Computed values

When orthorhombic Dy2TiO5 in Pnma is calculated with DFT (r2SCAN), the vibrational entropy (50 K) is 10.4 J/(mol K), the vibrational entropy (100 K) is 39.2 J/(mol K), the vibrational entropy (200 K) is 104.0 J/(mol K), the vibrational entropy (298 K) is 159.2 J/(mol K), the vibrational entropy (600 K) is 279.2 J/(mol K) and the vibrational entropy (1000 K) is 376.8 J/(mol K).
When rhombohedral Ta3Mo2 in R-3m is calculated with PBEsol+DMFT, the electronic heat capacity coefficient γ is 9.040 mJ/(mol K²).
We ran r2SCAN+rVV10 on amorphous Hf79Ba12Al9 oxide (remark: a learned potential made the glass) and found that its vibrational entropy at 300 K is 2.54 k_B per atom and its zero-point energy is 66.9 meV/atom.
When monoclinic Na2LiPt2O6 in C2/m is calculated with DFT (r2SCAN), the energy above hull is 26 meV/atom, the cohesive energy is 4.14 eV/atom, the states at Fermi level is 0.53 per eV per atom, the unenhanced Sommerfeld coefficient is 13.8 mJ/(mol K²), the density is 6.96 g/cm³ and the formation energy with spin-orbit coupling is -1.241 eV/atom.
We ran DFT (r2SCAN) on La2NiPtSi4 in Amm2 and found that its energy above hull is 85 meV/atom, its cohesive energy is 5.49 eV/atom, its states at Fermi level is 0.50 per eV per atom, its unenhanced Sommerfeld coefficient is 9.44 mJ/(mol K²), its density is 7.07 g/cm³ and its formation energy with spin-orbit coupling is -0.878 eV/atom.
When hexagonal Sc6AlBi2 in P-62m is calculated with DFT (r2SCAN), the energy above hull is 16 meV/atom, the cohesive energy is 4.14 eV/atom, the states at Fermi level is 0.69 per eV per atom, the unenhanced Sommerfeld coefficient is 14.67 mJ/(mol K²), the density is 5.45 g/cm³ and the formation energy with spin-orbit coupling is -0.529 eV/atom.
When tetragonal ZrTi2Ta in P4/mmm is calculated with DFT (r2SCAN), the energy above hull is 57 meV/atom, the cohesive energy is 5.70 eV/atom, the states at Fermi level is 0.90 per eV per atom, the unenhanced Sommerfeld coefficient is 8.48 mJ/(mol K²), the density is 7.93 g/cm³ and the formation energy with spin-orbit coupling is 0.052 eV/atom.
We ran DFT (r2SCAN) on monoclinic Ba2Pd6AuGe in C2/m and found that its energy above hull is 28 meV/atom, its cohesive energy is 4.18 eV/atom, its states at Fermi level is 0.33 per eV per atom, its unenhanced Sommerfeld coefficient is 7.7 mJ/(mol K²), its density is 8.87 g/cm³ and its formation energy with spin-orbit coupling is -0.579 eV/atom.
When monoclinic Au8GaSi2 in C2/m is calculated with DFT (r2SCAN), the energy above hull is 47 meV/atom, the cohesive energy is 3.61 eV/atom, the states at Fermi level is 0.25 per eV per atom, the unenhanced Sommerfeld coefficient is 6.4 mJ/(mol K²), the density is 14.4 g/cm³ and the formation energy with spin-orbit coupling is -0.023 eV/atom.
When YRu2SiP in I4mm (on the lattice of YFe2SiP) is calculated with PBEsol+DMFT, the electronic heat capacity coefficient γ is 4.545 mJ/(mol K²).
When orthorhombic Ca6Au5Sb in Immm is calculated with DFT (r2SCAN), the energy above hull is 53 meV/atom, the cohesive energy is 3.55 eV/atom, the states at Fermi level is 0.44 per eV per atom, the unenhanced Sommerfeld coefficient is 12.4 mJ/(mol K²), the density is 7.64 g/cm³ and the formation energy with spin-orbit coupling is -0.871 eV/atom.
We ran DFT (r2SCAN) on orthorhombic tantalum hemicarbide (Ta2C) in Pnma and found that its vibrational entropy (50 K) is 4.5 J/(mol K), its vibrational entropy (100 K) is 20.7 J/(mol K), its vibrational entropy (200 K) is 49.8 J/(mol K), its vibrational entropy (298 K) is 71.4 J/(mol K), its vibrational entropy (600 K) is 117.0 J/(mol K) and its vibrational entropy (1000 K) is 153.6 J/(mol K). Measurements on Ta2C (P-3m1) find a standard entropy of 20.7 cal/(mol K) (298 K).
When orthorhombic LaSc2Zr in Pmmm is calculated with DFT (r2SCAN), the energy above hull is 110 meV/atom, the cohesive energy is 4.31 eV/atom, the states at Fermi level is 1.05 per eV per atom, the unenhanced Sommerfeld coefficient is 9.92 mJ/(mol K²) and the density is 4.92 g/cm³.
When orthorhombic Cu3ZnAl2 in Imma is calculated with DFT (r2SCAN), the energy above hull is 19 meV/atom, the cohesive energy is 3.58 eV/atom, the states at Fermi level is 0.15 per eV per atom, the unenhanced Sommerfeld coefficient is 2.16 mJ/(mol K²) and the density is 6.76 g/cm³.
We ran r2SCAN+rVV10 on monoclinic La6SbSe5 in C2/m and found that its energy above hull is 6 meV/atom, its cohesive energy is 5.62 eV/atom, its states at Fermi level is 0.52 per eV per atom, its unenhanced Sommerfeld coefficient is 14.9 mJ/(mol K²), its density is 6.40 g/cm³ and its formation energy with spin-orbit coupling is -2.146 eV/atom.
When KFeS2 in C2/c is calculated with DFT (r2SCAN), the vibrational entropy (50 K) is 18.8 J/(mol K), the vibrational entropy (100 K) is 50.4 J/(mol K), the vibrational entropy (200 K) is 100.4 J/(mol K), the vibrational entropy (298 K) is 135.2 J/(mol K), the vibrational entropy (600 K) is 201.6 J/(mol K) and the vibrational entropy (1000 K) is 252.0 J/(mol K).
We ran DFT (r2SCAN) on tetragonal ZrIn5 in P4/mmm and found that its energy above hull is 154 meV/atom, its cohesive energy is 3.04 eV/atom, its states at Fermi level is 0.50 per eV per atom, its unenhanced Sommerfeld coefficient is 7.02 mJ/(mol K²) and its density is 7.37 g/cm³.
We ran PBEsol+DMFT on hexagonal Zr6RuInSi in P-6 and found that its electronic heat capacity coefficient γ is 23.787 mJ/(mol K²).
When orthorhombic Ni6GeSb in Pmm2 is calculated with DFT (r2SCAN), the energy above hull is 48 meV/atom, the cohesive energy is 4.43 eV/atom, the states at Fermi level is 0.63 per eV per atom, the unenhanced Sommerfeld coefficient is 11.92 mJ/(mol K²), the density is 9.62 g/cm³ and the formation energy with spin-orbit coupling is -0.136 eV/atom.
When rhombohedral Fe3CoSi4 in R3 is calculated with DFT (r2SCAN), the energy above hull is 0.0 meV/atom, the cohesive energy is 5.01 eV/atom, the states at Fermi level is 0.40 per eV per atom, the unenhanced Sommerfeld coefficient is 7.60 mJ/(mol K²) and the density is 6.52 g/cm³.
We ran r2SCAN+U on cubic K2FeIrO6 in Fm-3m and found that its energy above hull is 40 meV/atom, its states at Fermi level is 0.42 per eV per atom, its unenhanced Sommerfeld coefficient is 9.9 mJ/(mol K²), its density is 5.84 g/cm³ and its formation energy with spin-orbit coupling is -1.362 eV/atom.
We ran PBEsol+DMFT on cubic Ni3Rh in Pm-3m and found that its electronic heat capacity coefficient γ is 30.624 mJ/(mol K²).
We ran r2SCAN+rVV10 on orthorhombic CsNdCdTe3 in Cmcm and found that its vibrational entropy (50 K) is 66.6 J/(mol K), its vibrational entropy (100 K) is 144.0 J/(mol K), its vibrational entropy (200 K) is 239.4 J/(mol K), its vibrational entropy (298 K) is 297.6 J/(mol K), its vibrational entropy (600 K) is 401.4 J/(mol K) and its vibrational entropy (1000 K) is 477.6 J/(mol K).
When CuAu-type NiPt (double counting: fixed, bands: pbesol, kelvin: 600) is calculated with PBEsol+DMFT at 600 K with a fixed double counting, paramagnetic, the paramagnet's gap by DMFT is 0.0 eV, the mass enhancement by DMFT is 1.55, the electronic heat capacity coefficient γ by DMFT, per formula unit is 13.7 mJ/(mol K²), the paramagnet's largest lasting local moment along one axis by DMFT is 0.31 μB and the largest instantaneous local moment along one axis by DMFT is 1.07 μB. As measured, Pt0.5Ni0.5 (alloy, disordered fcc, Fm-3m) has a band gap of 0 eV (a metal, no gap) and a Sommerfeld coefficient of 12.81 mJ/(mol K²) (polycrystal, disordered, low-temperature specific heat).
We ran r2SCAN+U on tetragonal BaV7O9 in P4/mmm and found that its energy above hull is 186 meV/atom, its states at Fermi level is 0.13 per eV per atom, its unenhanced Sommerfeld coefficient is 5.4 mJ/(mol K²) and its density is 5.52 g/cm³.
When KPtIO6 in P312 is calculated with DFT (r2SCAN), the isochoric heat capacity (50 K) is 29.7 J/(mol K), the isochoric heat capacity (100 K) is 68.4 J/(mol K), the isochoric heat capacity (200 K) is 128.7 J/(mol K), the isochoric heat capacity (298 K) is 165.6 J/(mol K), the isochoric heat capacity (600 K) is 206.1 J/(mol K) and the isochoric heat capacity (1000 K) is 217.8 J/(mol K).
When La5V3O7Se6 in Pmmn is calculated with DFT (r2SCAN), the cohesive energy is 5.97 eV/atom, the states at Fermi level is 0.34 per eV per atom, the unenhanced Sommerfeld coefficient is 17.0 mJ/(mol K²) and the density is 6.34 g/cm³.
When a (100)-oriented tetragonal Rh4Ni5 surface in I4/mmm (film 3.9 angstroms in thickness) is calculated with PBEsol+DMFT, the electronic heat capacity coefficient γ is 108.45 mJ/(mol K²).
We ran DFT (r2SCAN) on orthorhombic TiMn5Rh6 in Cmmm and found that its energy above hull is 0.0 meV/atom, its cohesive energy is 5.02 eV/atom, its states at Fermi level is 0.55 per eV per atom, its unenhanced Sommerfeld coefficient is 15.5 mJ/(mol K²) and its density is 9.26 g/cm³.
When Bi2FeO(SeO3)2Cl3 in P21/m is calculated with r2SCAN+U+rVV10, the isochoric heat capacity (50 K) is 81 J/(mol K), the isochoric heat capacity (100 K) is 168 J/(mol K), the isochoric heat capacity (200 K) is 264 J/(mol K), the isochoric heat capacity (298 K) is 308 J/(mol K), the isochoric heat capacity (600 K) is 354 J/(mol K) and the isochoric heat capacity (1000 K) is 366 J/(mol K).
We ran DFT (r2SCAN) on monoclinic RhZnGa in C2/m and found that its energy above hull is 91 meV/atom, its cohesive energy is 3.70 eV/atom, its states at Fermi level is 0.32 per eV per atom, its unenhanced Sommerfeld coefficient is 2.28 mJ/(mol K²) and its density is 9.47 g/cm³.
We ran r2SCAN, harmonic, at constant volume on HgIn4P4S in R3m and found that its harmonic heat capacity at 298 K by r2SCAN is 227 J/(mol K).